Computed values

## Al₂Ni₅Si [Pbam]
r2SCAN results
bulk modulus: 198 GPa

## Zn₂LaSrSb₂ [P3̄m1]
LDA results
energy of formation: -0.71 eV/atom